DFT results

We ran DFT-r2SCAN on KCuO2 (Cmcm) and found that its modulus of the copper nuclear quadrupole coupling e²Qq/h is 57.9 MHz, its frequency of the uppermost Cu NQR line is 29.1 MHz, its Vzz(O) is -11.1 ×10²¹ V/m², its asymmetry parameter η of the O EFG tensor is 0.11, its modulus of the oxygen nuclear quadrupole coupling e²Qq/h is 6.90 MHz and its frequency of the uppermost O NQR line is 2.06 MHz.
When SrCa2Ga2Al2 (#166) is calculated with DFT-r2SCAN, the modulus of the calcium nuclear quadrupole coupling e²Qq/h is 2.28 MHz, the frequency of the uppermost Ca NQR line is 0.489 MHz, the Vzz(Ga) is 2.83 ×10²¹ V/m², the asymmetry parameter η of the Ga EFG tensor is 0.00, the modulus of the gallium nuclear quadrupole coupling e²Qq/h is 11.7 MHz and the frequency of the uppermost Ga NQR line is 5.85 MHz.
We ran DFT-r2SCAN on Zr4TiN5 (#87) and found that its modulus of the titanium nuclear quadrupole coupling e²Qq/h is 9.03 MHz and its frequency of the uppermost Ti NQR line is 1.94 MHz.
We ran DFT-r2SCAN on Sc3NiGa3Sn2 (#189) and found that its modulus of the nickel nuclear quadrupole coupling e²Qq/h is 2.34 MHz, its frequency of the uppermost Ni NQR line is 1.17 MHz, its Vzz(Ga) is -7.04 ×10²¹ V/m², its asymmetry parameter η of the Ga EFG tensor is 0.51, its modulus of the gallium nuclear quadrupole coupling e²Qq/h is 29.1 MHz and its frequency of the uppermost Ga NQR line is 15.2 MHz.